Simulation summary

| Crystal | Space group | Case | Theory | Result |
|---|---|---|---|---|
| Sc4SnO8 | C2/m | - | r²SCAN | minimum optical phonon frequency ω<sub>min</sub> at the Γ point (imaginary modes negative) 100.4 cm^-1; direction-averaged optical dielectric constant 4.019; static refractive index n(0) averaged over directions 2.005 |
| B<sub>4</sub>Ba<sub>5</sub>F<sub>2</sub>O<sub>10</sub> | C2/c, #15 | - | HSE06 | high-frequency relative permittivity 2.83; refraction index 1.68; optical birefringence 0.023; reflectance in the transparent region below the gap 0.065; electronic polarizability 28.6 Å³ per formula unit |
| h-BN | - | point defect Va<sub>N</sub> | r2SCAN+rVV10 with HSE06 band edges | zero-phonon line (ZPL) for hole capture at q = 0 3.21 eV; Franck-Condon shift d<sub>FC</sub> for capture of a hole by a center of charge 0 0.79 eV; ⟨ħω⟩ (h⁺ capture, initial q = 0) 101 meV; lower bound on the Huang–Rhys factor S for hole capture in charge state 0 7.9; classical activation energy for non-radiative capture of a hole by the defect with charge 0 1.85 eV; E<sub>em</sub> (radiative h⁺ capture, initial charge 0) 2.42 eV |
| As<sub>2</sub>Cd | P4<sub>3</sub>2<sub>1</sub>2, #96 | - | PBEsol | minimum optical phonon frequency ω<sub>min</sub> at the Γ point (imaginary modes negative) 26.90 cm^-1 |